## Br3NPuY [C2/m, monoclinic]
r2SCAN+rVV10 results
V_zz at the Y nucleus: 10.3 ×10²¹ V/m²
η of the EFG at Y: 0.47
V_zz at the N nucleus: 1.15 ×10²¹ V/m²
η of the EFG at N: 0.44
unsigned quadrupole coupling constant (QCC) of N: 0.571 MHz
highest ν_NQR(N): 0.491 MHz

## Ag5Au4Al2 [P2/m]
r²SCAN results
g(E_F): 0.25 per eV per atom

## TaTi [P2_1/m, monoclinic]
r²SCAN results
unscreened plasma frequency: 3.18 eV
Fermi velocity v_F (rms): 2.48 ×10⁵ m/s
product of resistivity and mean free path: 13.4 ×10⁻¹⁶ Ω m²
minimum plasma frequency: 2.87 eV
max. plasma freq.: 3.47 eV
ρλ along the most favorable axis: 12.2 ×10⁻¹⁶ Ω m²

## WFeSi [F-43m], at 300 K
r²SCAN results
lattice thermal conductivity κ_L: 38 W m-1 K-1
isotope-pure lattice thermal conductivity (LTC): 39 W m-1 K-1
κ_lat (grain size 100 nm): 17 W m-1 K-1
phonon thermal diffusivity D_ph: 15 mm²/s
C_V per unit volume: 2.55 MJ/(m³ K)
heat-capacity-weighted anharmonic linewidth-to-frequency ratio in percent: 0.31